crystal & space group & method & result \\
\hline
LaAsO3 & R3m & r²SCAN & V$_{zz}$ at the La nucleus 16.7 ×10²¹ V/m²; EFG asymmetry parameter η at the La site 0.00; absolute value of eQV_zz/h at the lanthanum nucleus 83.4 MHz; highest nuclear quadrupole resonance frequency of lanthanum 17.9 MHz; V$_{zz}$ at the As nucleus -27.5 ×10²¹ V/m²; EFG asymmetry parameter η at the As site 0.00 \\
Pm$_2$TeS$_2$ & P$\bar{3}$m1, #164 & r2SCAN+rVV10 & V$_{zz}$ at the Te nucleus -2.53 ×10²¹ V/m²; EFG asymmetry parameter η at the Te site 0.00; V$_{zz}$ at the S nucleus -0.89 ×10²¹ V/m²; EFG asymmetry parameter η at the S site 0.00; absolute value of eQV_zz/h at the sulfur nucleus 1.49 MHz; highest nuclear quadrupole resonance frequency of sulfur 0.744 MHz \\